DFT results

GGA-PBEsol predicts that In6IrTeSe in P-62c, No. 190 has a cell volume per atom of 24.2 Å^3/atom.

r²SCAN predicts that In on Zn's site next to Si on Zn's site in wurtzite ZnO in P63mc has a pair binding energy ((In(Zn)-Si(Zn))[3+] formed from In(Zn)[+] + Si(Zn)[2+], positive = bound) of -0.90 eV.

r²SCAN gives Sr2Au5Si3 in Ibam a density of states at the Fermi energy of 0.34 per eV per atom.

r2SCAN+rVV10 gives K2NiVS4 in Fddd, No. 70 an E_above_hull of 0.0 meV per atom, a crystal binding energy relative to isolated atoms of 4.17 eV per atom and a calculated density of 2.77 g/cm^3.

r²SCAN predicts that SrNi4Sn6 in I-42m has a ΔH_f of -0.22 eV per atom.

r2SCAN+rVV10 gives P63/mmc MoSe2(0001) on Fm-3m Ar(111) a work of separation (WoS) of 0.146 J m⁻², a closest atomic contact across the interface of 3.83 Å and an interfacial dipole of 0.0746 eV.

r²SCAN predicts that Ni3SnS4 in C2, No. 5 has a ΔH_f of -0.39 eV per atom.

r²SCAN gives NiAuZn in P21/m, No. 11 a second-order elastic constant C44 of 67.0 GPa, a second-order elastic constant C55 of 6.3 GPa, a second-order elastic constant C66 of 69.5 GPa, a second-order elastic constant C15 of -2.5 GPa, a second-order elastic constant C25 of 1.0 GPa and a second-order elastic constant C35 of -2.3 GPa.